CdSc2SnO6 [R3, #146], ε_[0001] = -0.5%, uniaxial by DFT (r2SCAN) => threshold energy for strong absorption (10 per micrometer) 4.493 eV, reflectivity R(λ = 589 nm) 12.80 %, refractive index at 589 nm 2.114, imaginary refractive index (589 nm) 0.000, refractive index at 193 nm 2.517, imaginary refractive index (193 nm) 1.304